Simulation summary

At the r2SCAN level, KNaPtH$_{6}$ (space group P312) shows a volume of the conventional unit cell of 130.1 Å³, a number of atoms in the cell of 9 and a volume per atom of 14.46 Å³. According to PBEsol, Al$_{4}$NP$_{3}$ (space group Amm2) has a volume of the conventional unit cell (16 atoms) of 279.8 Å³. According to GFN1-xTB (tight binding), InAl3P4 (space group I4/mmm) has a volume of the conventional unit cell (16 atoms) of 291.3 Å³. According to PET-OMAD-S (machine-learned potential), SnPbSeTe (space group P4/mmm) has a volume of the conventional unit cell (4 atoms) of 119.9 Å³. At the vdW-DF-C09 level, HfSnVS$_{6}$ (space group P312) shows a volume of the conventional unit cell of 182.3 Å³ and a number of formula units Z of 1. At the r2SCANh level, Sn3Be3Se4Te2 (space group P3m1) shows a volume of the conventional unit cell of 350.6 Å³, a number of formula units Z of 1 and a volume per atom of 29.22 Å³. According to r2SCAN, NiGe$_{6}$ (space group P$\bar{3}$m1) has a volume of the conventional unit cell (Z = 9) of 1287 Å³. At the r2SCAN+rVV10 level, PbZnIn$_{2}$Se$_{4}$ (space group Cmc2$_{1}$) shows a volume of the conventional unit cell of 850.6 Å³ and a number of formula units Z of 4. At the r2SCAN+rVV10 level, MgRuNiGa (space group F$\bar{4}$3m) shows a volume of the conventional unit cell (16 atoms) of 209.7 Å³. According to PBEsol, RbAuSe (space group Cmcm) has a volume of the conventional unit cell of 383.0 Å³, a number of atoms in the cell of 12 and a volume per atom of 31.92 Å³. According to MACE-MPA-0 (machine-learned potential), NbFeZn$_{2}$ (space group P4/mmm) has a volume of the conventional unit cell of 58.70 Å³, a number of atoms in the cell of 4 and a volume per atom of 14.68 Å³. According to MACE-MPA-0 (machine-learned potential), MgAlInSiO$_{6}$ (space group R3) has a volume of the conventional unit cell (hexagonal axes) of 297.6 Å³ and a number of formula units Z of 3. According to r2SCAN, TlZnAlF6 (space group Imma) has a volume of the conventional unit cell of 502.9 Å³, a number of formula units Z of 4 and a volume per atom of 13.97 Å³. At the PBE level, rock-salt ScSb (space group Fm-3m) shows a volume of the conventional unit cell (8 atoms) of 203.5 Å³. At the MACE-MPA-0 (machine-learned potential) level, Hf$_{2}$Zr$_{3}$O$_{10}$ (space group R$\bar{3}$m) shows a volume of the conventional unit cell (hexagonal axes) of 504.7 Å³ and a number of atoms in the cell of 45. At the PBEsol level, ZrSnGeSiO$_{8}$ (space group I$\bar{4}$) shows a volume of the conventional unit cell (Z = 2) of 243.1 Å³. At the rVV10 level, C$_{10}$H$_{8}$N$_{2}$O$_{2}$Te (space group P$\bar{1}$) shows a volume of the conventional unit cell (46 atoms) of 484.3 Å³. According to r2SCAN, YPd$_{4}$Ga$_{2}$ (space group P4$_{2}$/mnm) has a volume of the conventional unit cell of 237.7 Å³ and a number of formula units Z of 2. At the HSE06 level, RbPb$_{2}$Cl$_{5}$ (space group P2$_{1}$/c) shows a volume of the conventional unit cell of 941.1 Å³, a number of formula units Z of 4 and a volume per atom of 29.41 Å³. At the PBEsol+D3 level, body-centered tetragonal In shows a volume of the conventional unit cell of 49.11 Å³ and a number of atoms in the cell of 2. According to PBEsol, Ti$_{2}$O (space group Cmcm) has a volume of the conventional unit cell of 140.8 Å³ and a number of formula units Z of 4. At the r2SCAN level, NaAg$_{2}$TlSe$_{2}$ (space group P$\bar{3}$m1) shows a volume of the conventional unit cell of 146.1 Å³, a number of atoms in the cell of 6 and a volume per atom of 24.35 Å³. According to MACE-MPA-0 (machine-learned potential), Ag$_{4}$SiCO$_{6}$ (space group Pm) has a volume of the conventional unit cell of 159.8 Å³, a number of atoms in the cell of 12 and a volume per atom of 13.31 Å³. According to HSE06+D3, GaSBr (space group Pmn2$_{1}$) has a volume of the conventional unit cell (6 atoms) of 149.0 Å³ and a volume per atom of 24.83 Å³.